Gd3TaO7 (space group Pnma) by r2SCAN -> bulk over shear modulus 1.74, longitudinal sound speed 5.33 km/s, transverse sound speed 3.04 km/s, mean sound speed 3.38 km/s, Debye temperature 421 K, minimum lattice thermal conductivity 1.1 W/(m K)
H2Na3O6Re (space group P21/m) by HSE06 -> theoretical least direct gap 4.33 eV, theoretical band gap with spin-orbit coupling 4.26 eV, theoretical least direct gap with spin-orbit coupling 4.30 eV
O2RbTm (space group R-3m) by r2SCAN -> vibrational free energy (50 K) 45 meV/atom, vibrational free energy (100 K) 42 meV/atom, vibrational free energy (200 K) 27 meV/atom, vibrational free energy (298 K) 3 meV/atom, vibrational free energy (600 K) -111 meV/atom, vibrational free energy (1000 K) -320 meV/atom
BrOSb (space group C2/m) by r2SCAN+rVV10 -> field gradient Vzz (Sb) -32.4 ×10²¹ V/m², field gradient's asymmetry (Sb) 0.08, quadrupole coupling size (Sb) 425 MHz, highest NQR line (Sb) 127 MHz, field gradient Vzz (O) -7.85 ×10²¹ V/m², field gradient's asymmetry (O) 0.32
Ca16O32RuSi7(010) (space group P1) by r2SCAN (remark: may be polar) -> surface energy 1.05 J/m2
V7W2Mo2 (space group C2/m) by r2SCAN -> states at the Fermi level 0.97 per eV per atom
GdKSe4Si (space group P21) by r2SCAN+rVV10 -> field gradient Vzz (K) 0.86 ×10²¹ V/m², field gradient's asymmetry (K) 0.36, quadrupole coupling size (K) 1.26 MHz, highest NQR line (K) 0.644 MHz, field gradient Vzz (Gd) -7.10 ×10²¹ V/m², field gradient's asymmetry (Gd) 0.73
Ca2LaSi4Zn4 (space group Immm), neutral Zn monovacancy, 4j, frac. coords. 0.5 0 0.25, μ_Zn at the Zn-rich limit by r2SCAN -> unrelaxed formation energy 1.13 eV
La8CoRu2 (space group C2/m) by r2SCAN -> states at the Fermi level per eV per atom of its element (La 5d) 0.94, states at the Fermi level per eV per atom of its element (La 4f) 0.083, states at the Fermi level per eV per atom of its element (Co 3d) 0.55, states at the Fermi level per eV per atom of its element (Ru 4d) 0.26
YFeSi (space group P4/nmm) by r2SCAN -> plasma frequency 2.77 eV, rms Fermi velocity 4.02 ×10⁵ m/s, resistivity times mean free path 26.9 ×10⁻¹⁶ Ω m², lowest plasma frequency 1.76 eV, highest plasma frequency 3.16 eV, resistivity times mean free path along best axis 21.0 ×10⁻¹⁶ Ω m²
BaP2 (space group P21/c) by r2SCAN -> bulk modulus 38 GPa
WSeS on ZrS2 by r2SCAN+rVV10 -> binding energy 15.56 meV/Å², spacing 3.336 Å, interface dipole -0.053 eV
La2Be2O5 (space group C2/c) by r2SCAN -> field gradient Vzz (La) 17.0 ×10²¹ V/m², field gradient's asymmetry (La) 0.69, quadrupole coupling size (La) 84.7 MHz, highest NQR line (La) 17.2 MHz, field gradient Vzz (Be) -0.30 ×10²¹ V/m², field gradient's asymmetry (Be) 0.34
skutterudite Ir2Sn3Te3 by r2SCAN -> formation energy -0.45 eV/atom
FePt2V (space group P4/mmm) by r2SCAN -> interband ε2 (3 eV) 19, interband ε2 (5 eV) 8.1
La2RhSn8 (space group P4/mmm) by r2SCAN -> mean Bader charge (La) 1.35 e, mean Bader charge (Rh) -0.83 e, mean Bader charge (Sn) -0.23 e